Within HSE06, BaLaCuTe3 (Pnma) is found to have a high-frequency dielectric constant ε∞ of 7.32, an optical index n of 2.71, a refractive index anisotropy (Δn) of 0.153, a reflectance R (hν < Eg) of 0.212 and a high-frequency polarizability α∞ of 32.2 Å³ per formula unit.
C11H19Cl2NO3RuS2 (P-1) was studied in r2SCAN+rVV10, where its effective mass of holes in the b direction equals 10 mₑ.
Within r2SCAN+rVV10, Al2GeTe (I-42d) is found to have a formation energy from the elements of -0.25 eV per atom.
Within r²SCAN, β-KSiH3 (Pnma) is found to have a shear modulus μ of 10 GPa and a Young's modulus of elasticity of 23 GPa.
Within r²SCAN, Th2CoC (Cmcm) is found to have a calculated band gap Eg of 0.00 eV.
InSb2Se4Cl (C2/m) was studied in r2SCAN+rVV10, where its average atomic basin volume of indium from Bader analysis equals 16.2 Å3, its average atomic basin volume of antimony from Bader analysis equals 24.4 Å3, its average atomic basin volume of selenium from Bader analysis equals 29.4 Å3 and its average atomic basin volume of chlorine from Bader analysis equals 32.1 Å3.
Within r2SCAN+rVV10, KUS2 (R-3m) is found to have an average atomic basin volume of potassium from Bader analysis of 20.7 Å3, an average atomic basin volume of uranium from Bader analysis of 21.5 Å3 and an average atomic basin volume of sulfur from Bader analysis of 31.9 Å3.
The neutral Ti vacancy (13-fold site) in Ti4FeZn (P4/mmm) (relative to the pure elements, supercell of 24 atoms) was studied in TM (remark: doubtful: it includes the strain energy of another functional's geometry), where its defect formation enthalpy ΔHf equals 3.93 eV.